We ran PBE+D3 on AgBiP<sub>2</sub>S<sub>6</sub> [P-1, triclinic] and found that its ΔH<sub>f</sub> is -0.30 eV atom⁻¹.
We ran r2SCAN on Fe<sub>2</sub>Co<sub>7</sub>Pt<sub>3</sub> [Cm, monoclinic] (remark: doubtful: it relaxed to a cell whose proportions differ from the given one's by over 8%) and found that its ΔH<sub>f</sub> is -0.12 eV atom⁻¹.
We ran PET-OMAD-S (machine-learned potential) on MgHgPb<sub>2</sub>P<sub>4</sub> [I-4, tetragonal] and found that its ΔH<sub>f</sub> is 0.10 eV atom⁻¹.
When TlNiF6 [R-3] is calculated with PBEsol, the ΔH<sub>f</sub> is -1.65 eV atom⁻¹.
When Ho<sub>6</sub>ErS<sub>8</sub> [Fm-3m, cubic] is calculated with PBEsol, the ΔH<sub>f</sub> is -2.15 eV atom⁻¹.
When TaW<sub>2</sub>Mo<sub>5</sub> [I4/mmm, tetragonal] is calculated with r2SCAN, the ΔH<sub>f</sub> is -0.07 eV atom⁻¹.
When Nb<sub>2</sub>Ta<sub>4</sub>Mo<sub>3</sub> [P-3m1, trigonal] is calculated with HSE06 (remark: doubtful: it includes the strain energy of another functional's geometry), the ΔH<sub>f</sub> is -0.09 eV atom⁻¹.
When LuIr<sub>4</sub>B<sub>4</sub> [P2/c, monoclinic] is calculated with r2SCAN, the ΔH<sub>f</sub> is -0.58 eV atom⁻¹.
When K<sub>6</sub>AuH<sub>2</sub>F<sub>3</sub> [C2/m, monoclinic] is calculated with r2SCAN, the ΔH<sub>f</sub> is -1.55 eV atom⁻¹.
When Cs2WO2Cl2F2 [Imm2] is calculated with r2SCAN, the ΔH<sub>f</sub> is -2.44 eV atom⁻¹.
When Ta<sub>6</sub>MoW<sub>4</sub>Fe [Imm2, orthorhombic] is calculated with HSE06, the ΔH<sub>f</sub> is -0.02 eV atom⁻¹.
When K<sub>4</sub>PtO<sub>4</sub> [C2/m, monoclinic] is calculated with r2SCAN, the ΔH<sub>f</sub> is -1.28 eV atom⁻¹.
We ran r2SCAN on Sr<sub>2</sub>Y<sub>2</sub>Se<sub>5</sub> [Pnnm, orthorhombic] and found that its ΔH<sub>f</sub> is -2.28 eV atom⁻¹.
When Ta<sub>6</sub>W<sub>5</sub>Al [Immm, orthorhombic] is calculated with LDA (remark: doubtful: it includes the strain energy of another functional's geometry), the ΔH<sub>f</sub> is -0.10 eV atom⁻¹.
We ran r2SCAN on CaSiO<sub>3</sub> [C2/m, monoclinic] and found that its ΔH<sub>f</sub> is -3.24 eV atom⁻¹. When CaSiO3 (wollastonite, P-1) is measured, the formation enthalpy is -1630 kJ/mol (298 K, derived from reaction equilibria, phase equilibrium experiments).
When Ga2AlBAs4 [R3m] is calculated with r2SCAN, the ΔH<sub>f</sub> is -0.26 eV atom⁻¹.
When Li<sub>2</sub>SnF<sub>6</sub> [P-31m, trigonal] is calculated with r2SCAN, the ΔH<sub>f</sub> is -2.99 eV atom⁻¹.
We ran r2SCAN on InAuO<sub>2</sub> [P6<sub>3</sub>/mmc, hexagonal] and found that its ΔH<sub>f</sub> is -1.17 eV atom⁻¹.
When Pd<sub>2</sub>PtAgAu<sub>4</sub> [P4/mmm, tetragonal] is calculated with r2SCAN, the ΔH<sub>f</sub> is -0.07 eV atom⁻¹.
When cubic Laves phase CaNi<sub>2</sub> is calculated with r2SCAN, the ΔH<sub>f</sub> is -0.12 eV atom⁻¹.
When Hf<sub>2</sub>ZrTiC<sub>2</sub>Si<sub>2</sub> [P1, triclinic] (superlattice period 2 + 2) is calculated with PBEsol, the ΔH<sub>f</sub> is -0.79 eV atom⁻¹.
When Pb<sub>2</sub>CdSn<sub>3</sub>Te<sub>6</sub> [C2/m, monoclinic] is calculated with MS0, the ΔH<sub>f</sub> is -0.28 eV atom⁻¹.
We ran r2SCAN on CuZn<sub>3</sub>O(PO<sub>4</sub>)<sub>2</sub> [C2/m, monoclinic] and found that its ΔH<sub>f</sub> is -1.92 eV atom⁻¹.
When LiSrGdTe<sub>3</sub> [Cmcm, orthorhombic] is calculated with r2SCAN+rVV10, the ΔH<sub>f</sub> is -1.66 eV atom⁻¹.
We ran r2SCAN on Ni<sub>2</sub>CuIn [I4/mmm, tetragonal] and found that its ΔH<sub>f</sub> is -0.07 eV atom⁻¹.
When SrZnGe [P6<sub>3</sub>/mmc, hexagonal] is calculated with r2SCAN, the ΔH<sub>f</sub> is -0.61 eV atom⁻¹.
We ran r2SCAN+U on PuO(OH) [P2<sub>1</sub>/m, monoclinic] and found that its ΔH<sub>f</sub> is -2.64 eV atom⁻¹.
We ran r2SCAN+rVV10 on Ba<sub>3</sub>Pd<sub>2</sub>Bi<sub>4</sub> [C2/m, monoclinic] and found that its ΔH<sub>f</sub> is -0.84 eV atom⁻¹.
We ran r2SCAN on Ca2Ir2Sn2B [C2/m] and found that its ΔH<sub>f</sub> is -0.67 eV atom⁻¹.
We ran r2SCAN on Y8C4O3 [C2/m] and found that its ΔH<sub>f</sub> is -1.61 eV atom⁻¹.
We ran PBEsol on ordered Mg<sub>0.25</sub>Zn<sub>0.75</sub>Te [P3m1, trigonal] and found that its ΔH<sub>f</sub> is -0.49 eV atom⁻¹.
When ErMo<sub>5</sub> [P4/mmm, tetragonal] is calculated with PET-OMat-S (machine-learned potential), the ΔH<sub>f</sub> is 0.14 eV atom⁻¹.